{"compound": "Hg4TeSe3", "space_group": "P-43m", "method": "PBE+D3(BJ)", "energy of mixing from HgTe and HgSe in the F-43m structure [meV/atom]": 7.105}